Task: estimate the r²SCAN result for Cu₄PtZr (space group F-43m, No. 216).
Answer: plasma energy ħω_p 2.70 eV, r.m.s. Fermi speed 4.12 ×10⁵ m/s and ρ_0λ product 30.2 ×10⁻¹⁶ Ω m²

Task: estimate the r²SCAN result for Bi₄Au₃Pd₂ (space group C2/m, No. 12).
Answer: plasma energy ħω_p 4.50 eV, r.m.s. Fermi speed 6.75 ×10⁵ m/s, ρ_0λ product 17.5 ×10⁻¹⁶ Ω m², minimum plasma frequency 3.67 eV, maximum plasma frequency 5.19 eV and ρλ product along the best axis 13.5 ×10⁻¹⁶ Ω m²

Task: estimate the r²SCAN result for In₅Ba₅O₁₂ (space group P-1, No. 2).
Answer: plasma energy ħω_p 1.75 eV, r.m.s. Fermi speed 5.07 ×10⁵ m/s, ρ_0λ product 85.6 ×10⁻¹⁶ Ω m², minimum plasma frequency 1.00 eV, maximum plasma frequency 2.27 eV and ρλ product along the best axis 55.9 ×10⁻¹⁶ Ω m²

Task: estimate the r²SCAN result for PtNi₃ (space group Imm2, No. 44).
Answer: plasma energy ħω_p 5.47 eV, r.m.s. Fermi speed 3.84 ×10⁵ m/s, ρ_0λ product 8.40 ×10⁻¹⁶ Ω m², minimum plasma frequency 4.94 eV, maximum plasma frequency 6.15 eV and ρλ product along the best axis 6.39 ×10⁻¹⁶ Ω m²

Task: estimate the r²SCAN result for HfCoPd2 (space group P4/mmm).
Answer: plasma energy ħω_p 2.80 eV, r.m.s. Fermi speed 3.61 ×10⁵ m/s, ρ_0λ product 28.3 ×10⁻¹⁶ Ω m², minimum plasma frequency 2.28 eV, maximum plasma frequency 3.02 eV and ρλ product along the best axis 22.4 ×10⁻¹⁶ Ω m²

Q: What does r²SCAN give for PtCaGeSi (space group Cmcm, No. 63)?
A: The plasma energy ħω_p is 4.94 eV, the r.m.s. Fermi speed is 7.02 ×10⁵ m/s, the ρ_0λ product is 15.4 ×10⁻¹⁶ Ω m², the minimum plasma frequency is 3.30 eV, the maximum plasma frequency is 5.87 eV and the ρλ product along the best axis is 10.5 ×10⁻¹⁶ Ω m².

Task: estimate the r²SCAN result for HfNiP (space group P-6m2).
Answer: plasma energy ħω_p 4.66 eV, r.m.s. Fermi speed 4.69 ×10⁵ m/s, ρ_0λ product 11.3 ×10⁻¹⁶ Ω m², minimum plasma frequency 4.58 eV, maximum plasma frequency 4.82 eV and ρλ product along the best axis 9.85 ×10⁻¹⁶ Ω m²

Q: What does r²SCAN give for Sn₂Pd₂Mg₃ (space group C2/m, No. 12)?
A: The plasma energy ħω_p is 4.97 eV, the r.m.s. Fermi speed is 8.07 ×10⁵ m/s, the ρ_0λ product is 16.9 ×10⁻¹⁶ Ω m², the minimum plasma frequency is 4.27 eV, the maximum plasma frequency is 5.42 eV and the ρλ product along the best axis is 15.3 ×10⁻¹⁶ Ω m².

Task: estimate the r²SCAN result for PtZrHf (space group Fmmm, No. 69).
Answer: plasma energy ħω_p 2.83 eV, r.m.s. Fermi speed 2.72 ×10⁵ m/s, ρ_0λ product 18.4 ×10⁻¹⁶ Ω m², minimum plasma frequency 2.73 eV, maximum plasma frequency 2.99 eV and ρλ product along the best axis 17.3 ×10⁻¹⁶ Ω m²

Task: estimate the r2SCAN+rVV10 result for PdTe4 (space group Pmna).
Answer: plasma energy ħω_p 3.00 eV, r.m.s. Fermi speed 5.14 ×10⁵ m/s, ρ_0λ product 29.8 ×10⁻¹⁶ Ω m², minimum plasma frequency 2.36 eV, maximum plasma frequency 3.40 eV and ρλ product along the best axis 24.3 ×10⁻¹⁶ Ω m²

Q: What does r²SCAN give for AuAg₃Pd₂ (space group P-3m1, No. 164)?
A: The plasma energy ħω_p is 5.86 eV, the r.m.s. Fermi speed is 7.46 ×10⁵ m/s, the ρ_0λ product is 11.9 ×10⁻¹⁶ Ω m², the minimum plasma frequency is 5.75 eV, the maximum plasma frequency is 5.92 eV and the ρλ product along the best axis is 11.3 ×10⁻¹⁶ Ω m².

Task: estimate the r²SCAN result for Ga₄PtIr (space group I4₁/amd, No. 141).
Answer: plasma energy ħω_p 6.39 eV, r.m.s. Fermi speed 8.04 ×10⁵ m/s, ρ_0λ product 10.5 ×10⁻¹⁶ Ω m², minimum plasma frequency 6.36 eV, maximum plasma frequency 6.40 eV and ρλ product along the best axis 10.1 ×10⁻¹⁶ Ω m²

Task: estimate the r²SCAN result for CaY3Pd4 (space group P4/mmm).
Answer: plasma energy ħω_p 5.74 eV, r.m.s. Fermi speed 7.18 ×10⁵ m/s, ρ_0λ product 11.2 ×10⁻¹⁶ Ω m², minimum plasma frequency 5.67 eV, maximum plasma frequency 5.78 eV and ρλ product along the best axis 11.1 ×10⁻¹⁶ Ω m²

Task: estimate the r²SCAN result for CuSi₃P₄ (space group Fmm2, No. 42).
Answer: plasma energy ħω_p 3.79 eV, r.m.s. Fermi speed 7.33 ×10⁵ m/s, ρ_0λ product 27.4 ×10⁻¹⁶ Ω m², minimum plasma frequency 1.66 eV, maximum plasma frequency 6.09 eV and ρλ product along the best axis 11.5 ×10⁻¹⁶ Ω m²

Task: estimate the r²SCAN result for AlInZr₄C₂ (space group P-6m2, No. 187).
Answer: plasma energy ħω_p 3.81 eV, r.m.s. Fermi speed 5.98 ×10⁵ m/s, ρ_0λ product 20.8 ×10⁻¹⁶ Ω m², minimum plasma frequency 1.70 eV, maximum plasma frequency 4.51 eV and ρλ product along the best axis 15.3 ×10⁻¹⁶ Ω m²

Task: estimate the r2SCAN+rVV10 result for Sn₄Sb₂AsSe (space group Fmm2, No. 42).
Answer: plasma energy ħω_p 5.29 eV, r.m.s. Fermi speed 9.17 ×10⁵ m/s, ρ_0λ product 18.2 ×10⁻¹⁶ Ω m², minimum plasma frequency 4.47 eV, maximum plasma frequency 6.41 eV and ρλ product along the best axis 14.4 ×10⁻¹⁶ Ω m²